Compound  Space group  Case  Functional  Computed bandgap [eV]  expt.
InVO2  R-3m  -  DFT-HSE06  0.00  -
rhombohedral ordered Na0.5Li0.5HgF3  R-3  -  DFT-HSE06  3.96  -
orthorhombic Mg2ZnSe2S  Cmc2_1  start: r²SCAN  GW (G0W0 from r²SCAN)  4.27  -
monoclinic Y2CoIr2Rh  C2/m  -  HISS  0.00  -
BiSF  P63mc  -  GLLB-SC  3.01  -
monoclinic Ag2HgSe2  P2_1/c  -  DFT-HSE06  0.81  -
tetragonal SrTi2Nb2O6  P4/mmm  -  r²SCANh  0.00  -
Si  C2/m  at 0.5 GPa  DFT-HSE06  0.82  Si (phase not stated) at ambient pressure: band gap = 1.12 eV (indirect, intrinsic)